orthorhombic Pt₂Pd₂Ni₂AlGa (space group No. 47), superlattice with a 1 + 1 repeat | r2SCAN meta-GGA (remark: doubtful) | formation energy -0.5 eV/atom
Al(SO4)(OH) (space group C2/c) | r2SCAN meta-GGA | mean electron effective mass 0.50 m_e
rhombohedral Mg₂Ti₅C₃ (space group No. 166) | DFT (PBEsol) | density 3.81 g/cm³ | energy above competing phases 37 meV/atom | states at Fermi level 0.59 per eV per atom
Be4Te3Se (space group P-4m2) | r2SCAN meta-GGA | rms displacement at 298 K (Be, c) 0.097 Å | rms displacement at 298 K (Be, perpendicular to c) 0.098 Å | rms displacement at 298 K (Te, c) 0.080 Å | rms displacement at 298 K (Te, perpendicular to c) 0.079 Å | rms displacement at 298 K (Se, c) 0.080 Å | rms displacement at 298 K (Se, perpendicular to c) 0.080 Å
hexagonal Hf₆CuIn₂ (space group No. 189) | r2SCAN meta-GGA | calculated band gap with spin-orbit coupling 0.00 eV
monoclinic Pr₃Ta₃N₈ (space group No. 14) | r2SCAN meta-GGA | bulk modulus 203 GPa
rhombohedral Tl₄Sc₃NpSe₈ (space group No. 166) | r²SCAN+rVV10 | net magnetic moment 0.0 μB/atom
monoclinic TiSn₂S₄Se₂ (space group No. 12), keeping the ZrSn₂S₄Se₂ lattice | rev-vdW-DF2 | density of states within about 0.2 eV of the Fermi level 0.227 states/eV per atom